Computed values

CaYAl3O7 (Cmm2) by r2SCAN shifted to the HSE06 gap → refractive index at 589 nm (along a) 1.75, refractive index at 589 nm (along b) 1.72, refractive index at 589 nm (along c) 1.72
In0.875Al0.125As0.875Sb0.125/GaAs1−xSbx (x = 0.875) heterojunction, coherently strained to (001)-oriented GaAs0.1875Sb0.8125 by HSE06 with spin–orbit coupling → electron barrier from the first layer into the second 0.654 eV, hole barrier from the first layer into the second -0.448 eV, calculated first layer's gap 0.388 eV, calculated second layer's gap 0.594 eV